DFT results

[PBEsol+U] BaSrLaFeO₆ [F4̄3m] (remark: not the ground state): net moment = 3.0 μB per formula unit
[HSE] EuCd₂Sb₂ [P3̄m1]: total spin moment = 7.0 μB/formula unit
[HSE] Tl₂AgAlF₆ [Fm3̄m]: total magnetic moment = 0.00 μB/formula unit
[r²SCAN] ScMo₂N₃ [P6₃/mmc]: magnetic moment = 0.00 μB/formula unit
[r²SCAN] V₁₂FeSi₃ [Pmmm]: magnetic moment per formula unit = 0.43 μB
[PBE+U] CaNb₅VO₁₆ [Amm2]: magnetic moment per formula unit = 0.00 μB
[r2SCAN+rVV10] Rb₂SnAs₂O₆ [P3̄m1]: net magnetic moment per formula unit = 0.00 μB
[HSE] SnSe [Ama2]: magnetic moment = 0.00 μB per formula unit
[RPBE] Co2SiO4 [Pnma] (remark: in its own antiferromagnetic order): magnetic moment = 0.00 μB per formula unit
[DFT-LDA] Pt₂Fe₇ [P3̄1m] (remark: another spin order may be lower): magnetic moment per formula unit = 19.33 μB
[r2SCAN+U] Ag2CuGaO4 [P2/m]: total spin moment = 0.00 μB/formula unit
[WC] Ba2CoWO6 [Fm-3m] (remark: other calculations of this phase find no net moment): magnetic moment per formula unit = 3.0 μB